Calculated properties

ZrTiPt10 (space group C2/m) by PET-OMat-S (machine-learned potential) -> unit cell volume (24 atoms) 380.9 Å³
hexagonal HfWSi (space group P-62m, no. 189) by optPBE-vdW -> unit cell volume 150.5 Å³, number of formula units Z 3
cubic cesium lithium molybdate by DFT-r2SCAN -> unit cell volume (Z = 4) 595.8 Å³
orthorhombic Ca2HfO4 (space group Pbam, no. 55) by DFT-r2SCAN -> unit cell volume (Z = 2) 183.4 Å³, volume per atom 13.10 Å³
monoclinic MoReS2Se2 (space group Cm, no. 8) by rev-vdW-DF2 -> unit cell volume (12 atoms) 229.6 Å³
hexagonal LaGaSn (space group P6/mmm, no. 191) by AM05 -> unit cell volume (Z = 2) 155.3 Å³, volume per atom 25.88 Å³
cubic CaRhPdSn (space group F-43m, no. 216) by DFT-r2SCAN -> unit cell volume 291.7 Å³, number of formula units Z 4
Ni2ZrGe2 (space group I4/mmm) by PET-OMat-S (machine-learned potential) -> unit cell volume (10 atoms) 149.1 Å³
monoclinic Pd2Ni3 (space group C2/m, no. 12) by SevenNet-l3i5 (machine-learned potential) -> unit cell volume 128.2 Å³, number of formula units Z 2
monoclinic LiAg2Sc3O6 (space group C2/m, no. 12) by MACE-MPA-0 (machine-learned potential) -> unit cell volume 335.5 Å³, number of formula units Z 2
tetragonal MoWO6 (space group P4/mmm, no. 123) by DFT-r2SCAN -> unit cell volume 109.1 Å³, number of formula units Z 1, volume per atom 13.64 Å³
BaIr2In5 (space group Immm) by DFT-PBEsol -> unit cell volume 378.0 Å³, number of atoms in the cell 16
tetragonal TiMnIrCu (space group P42/mmc, no. 131) by DFT-PBEsol -> unit cell volume (Z = 2) 104.5 Å³
monoclinic Cs4RbAu2H (space group C2/m, no. 12) by DFT-r2SCAN -> unit cell volume (16 atoms) 805.9 Å³
triclinic SrAsP2 (space group P-1, no. 2) by DFT-PBEsol -> unit cell volume 182.2 Å³, number of formula units Z 2
Tl2SrO2 (space group P63/mmc) by rev-vdW-DF2 -> unit cell volume (10 atoms) 208.8 Å³